DFT results

HfSe3(001) with an YPd3(100) overlayer | r²SCAN+rVV10 (remark: this method failed a lab check: work of separation) | interface separation energy 1.69 J m⁻²
MoO3(100) with a RuAl(110) overlayer | r²SCAN+rVV10 (remark: this method failed a lab check: work of separation) | interface separation energy 1.39 J m⁻²
TiCoSb(110) with a Sr2Ta2O7(010) overlayer | r²SCAN+rVV10 | interface separation energy 1.11 J m⁻² | d_min (film–substrate) 1.99 Å | interface dipole (ID) -0.86 eV
InN(10-10) with a MoO3(100) overlayer | r²SCAN+rVV10 | interface separation energy 0.542 J m⁻² | d_min (film–substrate) 2.25 Å | interface dipole (ID) 1.42 eV
Sr(111) on Ti2N(101) (anti-rutile structure) | r²SCAN+rVV10 | work of interfacial separation per unit area 1.59 J m⁻² | work of adhesion (lesser of the work of separation and twice the metal surface energy) 0.859 J m⁻² | contact angle 0 degrees | interface spacing 2.28 Å
V(110)/HfO2(101) (tetragonal zirconia structure) stack | r²SCAN+rVV10 (remark: this method failed a lab check: a work of adhesion's change between two substrates) | work of interfacial separation per unit area 2.55 J m⁻² | work of adhesion (lesser of the work of separation and twice the metal surface energy) 2.55 J m⁻² | contact angle 97.3 degrees
P63/mmc RhTe(10-10) on Pbcn V2C(110) | r²SCAN+rVV10 | interface separation energy 3.96 J m⁻² | d_min (film–substrate) 2.42 Å | contact potential difference Φ(RhTe) − Φ(V2C) 0.98 eV
TiSi(110) with a TiAl3(001) overlayer | r²SCAN+rVV10 | interface separation energy 2.86 J m⁻² | d_min (film–substrate) 2.40 Å | contact potential difference Φ(TiAl3) − Φ(TiSi) 0.353 eV